Simulation summary

HfPd2Ag (P4/mmm), (110)-oriented surface, 4.8 Å thick layer by r2SCAN -> surface energy γ 1.4 J/m^2
La2AgAs (Cmcm), (110)-oriented surface, 8.0 Å thick layer by PBEsol -> surface energy γ 0.9 J/m^2